Computed values

CaHgAl<sub>2</sub>Br<sub>8</sub> in R-3 | r²SCAN+rVV10 shifted to the HSE06 gap | ordinary index n<sub>o</sub> at 589 nm (E ⊥ c): 1.90 | n<sub>c</sub>(589 nm): 1.92
PbAl<sub>2</sub>I<sub>2</sub>Br<sub>6</sub> in C2/m | r²SCAN+rVV10 shifted to the HSE06 gap | b-axis refractive index at 589 nm: 1.91 | principal refractive index at 589 nm (axis inclined 8° to c): 1.99 | refractive index at 589 nm nearly normal to the bc plane: 2.06
RbLiZrTe<sub>3</sub> in P2<sub>1</sub>/m | r²SCAN+rVV10 shifted to the HSE06 gap | refractive index for 589 nm light polarised at an angle of 18° to the a-axis: 2.94 | b-axis refractive index at 589 nm: 3.66 | principal refractive index at 589 nm (axis inclined 38° to c): 3.89
C<sub>8</sub>H<sub>18</sub>N<sub>4</sub>O<sub>6</sub> in P2<sub>1</sub>/c | r²SCAN+rVV10 shifted to the HSE06 gap | refractive index for 589 nm light polarised at an angle of 14° to the a-axis: 1.51 | b-axis refractive index at 589 nm: 1.62 | principal refractive index at 589 nm (axis inclined 26° to c): 1.68